Calculated properties

Ca2InGe2 (P4/mbm); DFT (r2SCAN); energy above the ground-state hull: 28 meV/atom; cohesive energy per atom: 3.49 eV per atom; DOS at the Fermi level: 0.39 per eV per atom; unrenormalized Sommerfeld coefficient γ_0: 4.65 mJ/(mol K²); density: 4.71 g cm⁻³
Ru2TiIn (P4/mmm); DFT (r2SCAN); energy above the ground-state hull: 41 meV/atom; cohesive energy per atom: 5.38 eV per atom; DOS at the Fermi level: 0.76 per eV per atom; unrenormalized Sommerfeld coefficient γ_0: 7.20 mJ/(mol K²); density: 9.82 g cm⁻³